Calculations on cubic MnNiSn in F-43m with DFT (r2SCAN) yield a mean atomic volume of 17.1 Å³/atom.
With r²SCAN+U+rVV10, we obtain for monoclinic MoSeCl3 in C2/c a cV(298 K) of 0.409 J/g·K.